DFT results

crystal, space group, method, result
orthorhombic AlCuPtNi, No. 47, hybrid DFT (HSE06), volume of the conventional unit cell 50.50 Å³; number of formula units Z 1
rhombohedral Sr4LiN2I3, No. 166, r²SCAN+rVV10, "volume of the conventional unit cell (hexagonal axes, 30 atoms) 791.4 Å³"
trigonal AlInSb2, No. 156, DFT (PBE), volume of the conventional unit cell 397.0 Å³; number of atoms in the cell 12
MoGa2Si, C2/c, DFT (r2SCAN), volume of the conventional unit cell 2795 Å³; number of formula units Z 40